hybrid DFT (HSE06) predicts that BaV2O6 in C2/m has a calculated band gap of 4.4 eV.
TPSS predicts that AgLa2Y in P4mm, tetragonal has a calculated band gap of 0.0 eV.
DFT-LDA predicts that β-Y2Si2O7 in C2/m, monoclinic has a calculated band gap of 4.8 eV.
hybrid DFT (HSE06) gives ZnInF5 in C2/c a calculated band gap of 5.5 eV.
r²SCAN+rVV10 predicts that Sn2SiTe6 in P-1 has a calculated band gap of 0.0 eV.
DFT (r2SCAN) gives Sr4Ru3O12 in Pmn21 a calculated band gap of 0.0 eV.
DD-RSH-CAM predicts that BaMg2S3 in Immm, orthorhombic has a calculated band gap of 3.5 eV.
hybrid DFT (HSE06) gives a random mixed crystal of InGaSe (89.6% In) in R3m, rhombohedral a calculated band gap of 1.2 eV.
hybrid DFT (HSE06) gives K2BaNpO5 in Immm, orthorhombic a calculated band gap of 4.1 eV.
hybrid DFT (HSE06) gives C6H8AgIN2 in P-1, triclinic a calculated band gap of 3.4 eV.
HSE12 predicts that NaIF2 in P63/mmc, hexagonal has a calculated band gap of 2.2 eV.
DFT-LDA predicts that Al2GaB2P5 in Cm, monoclinic ([010] axis strained uniaxially by +1.5%) has a calculated band gap of 0.5 eV.
hybrid DFT (HSE06) predicts that CdMnBr4 in P2/m, monoclinic has a calculated band gap of 3.9 eV.
r²SCAN+rVV10 gives RbHg2AuCl8 in P-1, triclinic a calculated band gap of 1.7 eV.
hybrid DFT (HSE06) predicts that Fe2Ge in P-3m1, trigonal has a calculated band gap of 0.0 eV.
DFT (r2SCAN) gives MgZr2Co2 in P4/mbm, tetragonal a calculated band gap of 0.0 eV.
Experiment gives ZnTiO3 (R-3) a band gap of 3.1 eV. hybrid DFT (HSE06) gives ZnTiO3 in Pnma a calculated band gap of 3.8 eV.
hybrid DFT (HSE06) predicts that NaGdIn2Br6 in C2, monoclinic has a calculated band gap of 3.5 eV.
DFT (r2SCAN) gives YAl3O6 in P21/c, monoclinic (spin-unpolarized) a calculated band gap of 5.8 eV.
r²SCAN+rVV10 predicts that Ge3Ir2Te3 in R-3, rhombohedral has a calculated band gap of 0.9 eV.
vdW-DF2 gives ordered ZnS0.25Se0.75 in Cm, monoclinic a calculated band gap of 1.2 eV.
DFT (r2SCAN) predicts that Ta2Os6B in Fm-3m, cubic has a calculated band gap of 0.0 eV.
DFT (PBEsol) predicts that OsN2 in Pnnm, orthorhombic has a calculated band gap of 0.0 eV.
GW (G0W0 from r²SCAN) predicts that K4GeO4 in P-1, triclinic has a calculated band gap of 5.7 eV.